crystal, symmetry, observed, method, result
Na2GeS3, #36, "Na2GeS3 (monoclinic, P21/c): density = 2.51 g/cm³", r²SCAN+rVV10, density 2.42 g/cc; energy relative to competing phases 32 meV atom⁻¹; cohesion energy 3.56 eV per atom
Rb3MoI3Br3, #161, -, r²SCAN+rVV10, density 4.11 g/cc; energy relative to competing phases 23 meV atom⁻¹; cohesion energy 3.07 eV per atom
PdCdSb, F-43m, -, r²SCAN+rVV10, density 8.74 g/cc; energy relative to competing phases -19 meV atom⁻¹; cohesion energy 3.22 eV per atom; total density of states (TDOS) at EF 0.33 per eV per atom
NdNbN2, Fd-3m, -, DFT (PBE), density 8.27 g/cc; total density of states (TDOS) at EF 0.41 per eV per atom
KPtAs, #198, -, r2SCAN meta-GGA, density 6.86 g/cc; cohesion energy 3.79 eV per atom; total density of states (TDOS) at EF 0.195 per eV per atom
nickel(III) fluoride, #148, -, r²SCAN+U, density 4.49 g/cc; energy relative to competing phases -97 meV atom⁻¹
NaSi2N3, #36, -, r²SCAN+rVV10, density 3.20 g/cc; energy relative to competing phases -137 meV atom⁻¹; cohesion energy 5.47 eV per atom
PbBPO5, P3121, -, r2SCAN meta-GGA, density 5.73 g/cc; energy relative to competing phases -7 meV atom⁻¹; cohesion energy 5.61 eV per atom